DFT results

With DFT-r2SCAN, we obtain for Mo$_2$O$_5$ (dimolybdenum pentoxide) (I4$_1$/amd, #141) a total magnetic moment per formula unit of 0.00 μB.

With DFT-r2SCAN, we obtain for Ti$_2$GaAl intermetallic (P4/mmm, #123) a total magnetic moment per formula unit of 0.00 μB.

With HSE06+D3, we obtain for TlBrF (Pm, #6) a total magnetic moment per formula unit of 0.00 μB.

With r²SCAN+rVV10, we obtain for ZrPdGe (zirconium palladium germanide) (Pnma, #62) a total magnetic moment per formula unit of 0.00 μB.

With DFT-PBE, we obtain for FeCoB$_2$ (iron cobalt boride) (I$\bar{4}$m2, #119) a total magnetic moment per formula unit of 1.64 μB.

Calculations on RbAgTe (rubidium silver telluride) (P6$_3$/mmc, #194) with DFT-r2SCAN yield a total magnetic moment per formula unit of 0.00 μB.

With r²SCAN+rVV10, we obtain for PbGa$_2$Te$_4$ (lead gallium telluride) (Cccm, #66) a total magnetic moment per formula unit of 0.00 μB.

Calculations on Ca$_6$Mg$_2$Cd intermetallic (P$\bar{6}$2m, #189) with r²SCAN+rVV10 yield a total magnetic moment per formula unit of 0.31 μB.

With HSEsol, we obtain for Mg3ZnS4 (P-43m) a total magnetic moment per formula unit of 0.00 μB.

With DFT-r2SCAN, we obtain for Y$_7$ScO$_{12}$ (yttrium scandium oxide) (R$\bar{3}$, #148) a total magnetic moment per formula unit of 0.00 μB.

With DFT-HSE06, we obtain for Ag$_2$HgGeSe$_2$S$_2$ (C2, #5) a total magnetic moment per formula unit of 0.00 μB.

Calculations on Au$_2$TiAl intermetallic (P4/mmm, #123) with DFT-PBEsol yield a total magnetic moment per formula unit of 0.56 μB.